Calculated properties

Within HSE06 + SOC, the Ge–Si0.34375Ge0.65625 heterointerface grown on Si(110) is found to have a CBO (Si0.34375Ge0.65625 − Ge) of -0.0132 eV, a VBO (Ge − Si0.34375Ge0.65625) of 0.381 eV, a calculated bandgap of Ge of 0.173 eV and a calculated bandgap of Si0.34375Ge0.65625 of 0.541 eV.
the CdSe0.8125Te0.1875–CdSe heterointerface grown on CdSe(110) was studied in HSE06 + SOC, where its CBO (CdSe − CdSe0.8125Te0.1875) equals -0.109 eV, its VBO (CdSe0.8125Te0.1875 − CdSe) equals 0.293 eV, its calculated bandgap of CdSe0.8125Te0.1875 equals 1.20 eV and its calculated bandgap of CdSe equals 1.39 eV.
Within HSE06 + SOC, the Al0.6875Ga0.3125As0.5P0.5–In0.125Al0.875As heterointerface grown on GaAs(001) is found to have a CBO (In0.125Al0.875As − Al0.6875Ga0.3125As0.5P0.5) of 0.105 eV, a VBO (Al0.6875Ga0.3125As0.5P0.5 − In0.125Al0.875As) of -0.124 eV, a calculated bandgap of Al0.6875Ga0.3125As0.5P0.5 of 1.887 eV and a calculated bandgap of In0.125Al0.875As of 1.869 eV.
Within HSE06 + SOC, the In0.1875Al0.0625Ga0.75As–Al0.375Ga0.625As0.75Sb0.25 heterointerface grown on GaAs(001) is found to have a CBO (Al0.375Ga0.625As0.75Sb0.25 − In0.1875Al0.0625Ga0.75As) of 0.472 eV, a VBO (In0.1875Al0.0625Ga0.75As − Al0.375Ga0.625As0.75Sb0.25) of -0.181 eV, a calculated bandgap of In0.1875Al0.0625Ga0.75As of 1.12 eV and a calculated bandgap of Al0.375Ga0.625As0.75Sb0.25 of 1.41 eV.